When F-43m TiNiSn(110) on Fd-3m ZnAl2O4(110) is calculated with r2SCAN+rVV10 with HSE06 band edges, the barrier height for holes going from TiNiSn to ZnAl2O4 is 3.21 eV and the barrier height for electrons going from ZnAl2O4 to TiNiSn is -2.23 eV. When I-42m Cu2ZnGeSe4(001) on P4/nmm LaSF(001) is calculated with r2SCAN+rVV10 with HSE06 band edges, the barrier height for holes going from Cu2ZnGeSe4 to LaSF is 1.80 eV and the barrier height for electrons going from LaSF to Cu2ZnGeSe4 is 0.244 eV.